{"compound": "orthorhombic Eu2SiN3", "space_group": "No. 64", "method": "r²SCAN", "CIELAB lightness L*": 52, "a* coordinate in CIELAB color space": 4, "CIE b*": 1, "chroma (C*ab)": 4}
{"compound": "monoclinic Na2CaHfTe4", "space_group": "No. 10", "method": "HSE06", "mean atomic volume [Å3/atom]": 31}
{"compound": "tetragonal Ta4Ru5Al", "space_group": "No. 123", "method": "r²SCAN", "normalized volume derivative of the magnetic moment, (V/M)(dM/dV)": -1.06, "bulk modulus B [GPa]": 257}
{"compound": "largely disordered La3Cu on amorphous Al2O3 with 4.5 O/nm² between them", "method": "r2SCAN with HSE06 band edges", "remark": "a learned potential made the glass; doubtful", "p-type SBH [eV]": 5.284}
{"compound": "beta-silicon carbide", "system": "Sb_Si defect, in the growth that favours it most", "method": "r2SCAN with HSE06 band edges", "remark": "further charges may be stable", "formation energy ΔEf with the Fermi level at the center of the bandgap [eV]": 2.54}
{"compound": "cubic CaPdSi", "space_group": "No. 198", "method": "r²SCAN", "real part of the dielectric constant at a wavelength of 633 nm": -1.0, "imaginary part of the dielectric function at 633 nm": 18}
{"compound": "tetragonal Y4ZnAl3", "space_group": "No. 123", "method": "r²SCAN", "Y–Zn nearest-neighbor distance [Å]": 3.07, "Y–Al nearest-neighbor distance [Å]": 3.12}
{"compound": "orthorhombic MoPt3", "space_group": "No. 59", "method": "r²SCAN", "Fermi-level DOS including spin-orbit effects [per eV per atom]": 0.74}